Simulation summary

Ca2CuAu7 (P-4m2) by DFT (r2SCAN) -> density of states at the Fermi level 0.42 per eV per atom
Ag3Sb on BeTe(110) by DFT (r2SCAN) -> energy per unit interface area 0.64 J m⁻²
tetragonal Ca2Ga2SiO6(OH)2 (I-42m), holes by HSE06 with spin–orbit coupling (remark: The holes are so heavy that they may hop rather than move in bands, which the calculation assumes) -> largest ratio of power factor to scattering time at room temperature 7.5 ×10¹⁰ W/(m K² s), largest ratio of power factor to scattering time at 600 K 5.9 ×10¹⁰ W/(m K² s), largest ratio of power factor to scattering time at 900 K 5.1 ×10¹⁰ W/(m K² s)
tetragonal MgCdZn2Se4 (I-42m), Li-for-Zn substitution (Li(Zn)) by r2SCAN+rVV10 with HSE06 band edges (remark: further charges may be stable) -> acceptor ionization energy (0/-1) 0.36 eV, (0/-1) defect level below the bottom of the conduction band 2.07 eV